First-principles data

PBEsol gives AuAgIn₂ (P3m1) a unit cell volume of 82.63 Å³ and a number of atoms in the cell of 4. MACE-MPA-0+D3(BJ) (machine-learned potential) gives YInAl₂O₆ (Cm) a unit cell volume of 249.9 Å³, a number of formula units Z of 2 and a volume per atom of 12.50 Å³.